DFT results

We ran DFT (r2SCAN) on beta-zirconium monosilicide [Cmcm] and found that its energy below which phonons contribute half of the electrical resistivity at 77 K is 21 meV.
We ran DFT (r2SCAN) on Cu3Sc2Y3 [Immm] and found that its energy below which phonons contribute half of the electrical resistivity at 77 K is 10 meV.
When MgNiGe [Pnma] is calculated with DFT (r2SCAN), the energy below which phonons contribute half of the electrical resistivity at 77 K is 12 meV.
When CrB-type CoTh is calculated with PBEsol + SOC, the energy below which phonons contribute half of the electrical resistivity at 77 K is 9.5 meV.
When NiSb3 [Im-3] is calculated with PBEsol + SOC, the energy below which phonons contribute half of the electrical resistivity at 77 K is 10 meV.
When Nb3MgS6 [P6322] is calculated with DFT (r2SCAN), the energy below which phonons contribute half of the electrical resistivity at 77 K is 18 meV.
When In2BiTe [R-3m] is calculated with PBEsol + SOC, the energy below which phonons contribute half of the electrical resistivity at 77 K is 7.4 meV.
When Sn3Pt2 [P63/mmc] is calculated with PBEsol + SOC, the energy below which phonons contribute half of the electrical resistivity at 77 K is 7.8 meV.
When La2Ni2GeAs [P-6m2] is calculated with DFT (r2SCAN), the energy below which phonons contribute half of the electrical resistivity at 77 K is 12 meV.
When antiperovskite InNd3N is calculated with DFT (r2SCAN), the energy below which phonons contribute half of the electrical resistivity at 77 K is 11 meV.
We ran DFT (r2SCAN) on Mo8P5 [Pm] and found that its energy below which phonons contribute half of the electrical resistivity at 77 K is 13 meV.
We ran DFT (r2SCAN) on Zn2YLaGe2 [P63/mmc] and found that its energy below which phonons contribute half of the electrical resistivity at 77 K is 15 meV.